r2SCAN gives orthorhombic Na<sub>2</sub>Pd<sub>3</sub>O<sub>4</sub> in Immm, orthorhombic a vibrational Helmholtz energy A<sub>vib</sub> at 50 K of 58 meV per atom, a vibrational Helmholtz energy A<sub>vib</sub> at 100 K of 57 meV per atom, a vibrational Helmholtz energy A<sub>vib</sub> at 200 K of 47 meV per atom, a vibrational Helmholtz energy A<sub>vib</sub> at 298 K of 29 meV per atom, a vibrational Helmholtz energy A<sub>vib</sub> at 600 K of -64 meV per atom and a vibrational Helmholtz energy A<sub>vib</sub> at 1000 K of -244 meV per atom.

r2SCAN predicts that rhombohedral KLi<sub>6</sub>TaO<sub>6</sub> in R-3m, rhombohedral has a vibrational Helmholtz energy A<sub>vib</sub> at 50 K of 75 meV per atom, a vibrational Helmholtz energy A<sub>vib</sub> at 100 K of 74 meV per atom, a vibrational Helmholtz energy A<sub>vib</sub> at 200 K of 68 meV per atom, a vibrational Helmholtz energy A<sub>vib</sub> at 298 K of 55 meV per atom, a vibrational Helmholtz energy A<sub>vib</sub> at 600 K of -18 meV per atom and a vibrational Helmholtz energy A<sub>vib</sub> at 1000 K of -170 meV per atom.

r2SCAN+U predicts that triclinic CoCrF<sub>6</sub> in P-1, triclinic has a vibrational Helmholtz energy A<sub>vib</sub> at 50 K of 58 meV per atom, a vibrational Helmholtz energy A<sub>vib</sub> at 100 K of 57 meV per atom, a vibrational Helmholtz energy A<sub>vib</sub> at 200 K of 47 meV per atom, a vibrational Helmholtz energy A<sub>vib</sub> at 298 K of 30 meV per atom, a vibrational Helmholtz energy A<sub>vib</sub> at 600 K of -61 meV per atom and a vibrational Helmholtz energy A<sub>vib</sub> at 1000 K of -239 meV per atom.

r2SCAN gives trigonal BaCa<sub>2</sub>O<sub>3</sub> in P-3m1, trigonal a vibrational Helmholtz energy A<sub>vib</sub> at 50 K of 44 meV per atom, a vibrational Helmholtz energy A<sub>vib</sub> at 100 K of 42 meV per atom, a vibrational Helmholtz energy A<sub>vib</sub> at 200 K of 29 meV per atom, a vibrational Helmholtz energy A<sub>vib</sub> at 298 K of 7 meV per atom, a vibrational Helmholtz energy A<sub>vib</sub> at 600 K of -102 meV per atom and a vibrational Helmholtz energy A<sub>vib</sub> at 1000 K of -304 meV per atom.

r2SCAN predicts that orthorhombic La<sub>4</sub>O<sub>4</sub>Se<sub>2</sub>S in Amm2, orthorhombic has a vibrational Helmholtz energy A<sub>vib</sub> at 50 K of 40 meV per atom, a vibrational Helmholtz energy A<sub>vib</sub> at 100 K of 37 meV per atom, a vibrational Helmholtz energy A<sub>vib</sub> at 200 K of 21 meV per atom, a vibrational Helmholtz energy A<sub>vib</sub> at 298 K of -6 meV per atom, a vibrational Helmholtz energy A<sub>vib</sub> at 600 K of -127 meV per atom and a vibrational Helmholtz energy A<sub>vib</sub> at 1000 K of -346 meV per atom.

r2SCAN predicts that triclinic CeHf<sub>3</sub>O<sub>8</sub> in P1, triclinic has a vibrational Helmholtz energy A<sub>vib</sub> at 50 K of 64 meV per atom, a vibrational Helmholtz energy A<sub>vib</sub> at 100 K of 62 meV per atom, a vibrational Helmholtz energy A<sub>vib</sub> at 200 K of 53 meV per atom, a vibrational Helmholtz energy A<sub>vib</sub> at 298 K of 36 meV per atom, a vibrational Helmholtz energy A<sub>vib</sub> at 600 K of -53 meV per atom and a vibrational Helmholtz energy A<sub>vib</sub> at 1000 K of -226 meV per atom.